Calculated properties

La4CuAg3 (P4/mmm) | DFT-r2SCAN | formation energy relative to the convex hull 21 meV atom⁻¹ | cohesive energy (E_coh) 3.75 eV per atom | density of states at the Fermi level 0.79 per eV per atom | bare linear specific-heat coefficient γb 14.96 mJ/(mol K²) | mass density 7.29 g/cm^3
Mg2TiSiN4 (Pmn21) | DFT-r2SCAN | vibrational entropy at 50 K 2.4 J/(mol K) | vibrational entropy at 100 K 14.4 J/(mol K) | vibrational entropy at 200 K 56.0 J/(mol K) | vibrational entropy at 298 K 100.8 J/(mol K) | vibrational entropy at 600 K 209.6 J/(mol K) | vibrational entropy at 1000 K 304.0 J/(mol K)
Fe5W (P-62m, No. 189) | PBEsol+DMFT | electronic specific-heat coefficient γ 27.348 mJ/(mol K²)
Ga2Ni2YMg(11-20) surface (P-3m1, No. 164), 4.2 Å thick film | PBEsol+DMFT | electronic specific-heat coefficient γ 10.608 mJ/(mol K²)
Y4Bi2Sb (I-42d) | r2SCAN+rVV10 | formation energy relative to the convex hull 44 meV atom⁻¹ | cohesive energy (E_coh) 4.65 eV per atom | density of states at the Fermi level 0.42 per eV per atom | bare linear specific-heat coefficient γb 6.93 mJ/(mol K²) | mass density 7.38 g/cm^3 | ΔHf (incl. SOC) -1.022 eV per atom
FeWO4 (P-1), element: O | harmonic phonons in HSE06 (with PBEsol+U's Born charges) | HSE06 ratio of the top to the bottom of the first phonon gap (1 if gapless) 1.02 | E_ZPE from HSE06 phonons 70.8 meV atom⁻¹ | vibrational contribution to the entropy at T = 298 K at the HSE06 level 114.6 J/(mol K) | CV (298 K, harmonic, HSE06) 111.0 J/(mol K) | average vibrational frequency of oxygen atoms with the HSE06 hybrid functional 475 cm^-1 | average force constant of oxygen (HSE06) 260 N/m [experiment: FeWO4 (P2/c): heat capacity = 114.37 J/(mol K) (298 K); FeWO4 (ferberite, P2/c): standard entropy = 131.8 J/(mol K) (298.15 K)]
CdAg2GeS4 (Pmn2_1, No. 31) | DFT-r2SCAN | vibrational entropy at 50 K 58.4 J/(mol K) | vibrational entropy at 100 K 124.0 J/(mol K) | vibrational entropy at 200 K 224.8 J/(mol K) | vibrational entropy at 298 K 295.2 J/(mol K) | vibrational entropy at 600 K 428.0 J/(mol K) | vibrational entropy at 1000 K 528.8 J/(mol K)
ScPt2Ni (P4/mmm) | PBEsol+DMFT | electronic specific-heat coefficient γ 18.016 mJ/(mol K²)